With r2SCAN + SOC, we obtain for copper selenate (CuSeO₄) in #15 an orbital moments (spins along [2 0 −1], Cu) of 0.028 μB and an orbital moments (spins along [0.55 0 1], Cu) of 0.042 μB.